Computed values

With DFT (r2SCAN), we obtain for In₂Ga₃PAs₄ (space group R3m, #160) (remark: without LO-TO splitting) a highest-frequency Γ mode without LO–TO splitting of 358 cm^-1. With SevenNet-l3i5 (machine-learned potential), we obtain for CaTcF₆ (space group Fm3̄m, #225) (remark: without LO-TO splitting) a highest-frequency Γ mode without LO–TO splitting of 639 cm^-1.